DFT-r2SCAN run on orthorhombic MgPtIn2 in Cmcm, #63 (remark: metallic, and in good metals electrons carry most of the heat) finished: bulk over shear modulus = 3.92, longitudinal sound speed = 3.63 km/s, transverse sound speed = 1.58 km/s, mean sound speed = 1.79 km/s, Debye temperature = 194 K, minimum lattice thermal conductivity = 0.50 W/(m K)
DFT-r2SCAN run on monoclinic CuPdSe in C2/m, #12 finished: absorption of a small sphere in water (400 to 700 nm) = 21 μm²/μm³, absorption of a small sphere in water (700 to 1350 nm) = 8.2 μm²/μm³
HISS+SOC run on hexagonal Zr3Ti3Sn2Ga in P-62m, #189 finished: density of states within about 0.2 eV of the Fermi level = 0.522 states/eV per atom
DFT-r2SCAN run on Ca2CuAu3Al4 in P-4m2 finished: states at the Fermi level per eV per atom of its element (Ca 3d) = 0.45, states at the Fermi level per eV per atom of its element (Cu 3d) = 0.099, states at the Fermi level per eV per atom of its element (Au 5d) = 0.091, states at the Fermi level per eV per atom of its element (Al 3p) = 0.52